GaAl3Sb4 (R3m) | SCAN+rVV10 | volume of the unit cell (hexagonal axes) 697.6 Å³ | number of formula units Z 3
KNa2Ba2H5Br2 (I4/mmm) | HSEsol | volume of the unit cell (24 atoms) 508.1 Å³
Ti4C2SbAs (P-6m2) | r2SCAN | volume of the unit cell (8 atoms) 112.6 Å³
Sn16ICl8F55 (P4mm) | r2SCAN+rVV10 | volume of the unit cell (Z = 1) 1360 Å³